Simulation summary

Q: What does PET-OMAD-S (machine-learned potential) give for cubic potassium metatantalate?
A: The unit cell volume is 63.28 Å³ and the number of formula units Z is 1.